Simulation summary

an In<sub>6</sub>S<sub>7</sub>(101)/AlP(110) heterostructure was studied in r2SCAN+rVV10 with HSE06 band edges, where its valence band offset (In<sub>6</sub>S<sub>7</sub> relative to AlP) equals 0.82 eV and its conduction band offset (In<sub>6</sub>S<sub>7</sub> relative to AlP) equals -0.74 eV.
The (100) surface of BiGa2S4 (P4/nnc) (ending in 2 S over BiGa2, from the bulk band edges) was studied in r2SCAN, where its CBM depth below vacuum equals 3.88 eV.
Sc3MnSi3 (C2/m) was studied in r2SCAN, where its C<sub>11</sub> equals 194 GPa, its C<sub>12</sub> equals 58.3 GPa, its C<sub>13</sub> equals 43.2 GPa, its C<sub>22</sub> equals 183 GPa, its C<sub>23</sub> equals 64.6 GPa and its C<sub>33</sub> equals 211 GPa.
V<sub>O</sub> in magnesium molybdenum oxide Mg<sub>2</sub>Mo<sub>3</sub>O<sub>8</sub> (#186) (Wyckoff position 2a (0, 0, 0.08)) was studied in HSE06 (remark: further charges may be stable), where its (+/0) defect level above the top of the valence band equals 0.89 eV and its (+/0) defect level below the bottom of the conduction band equals 1.01 eV.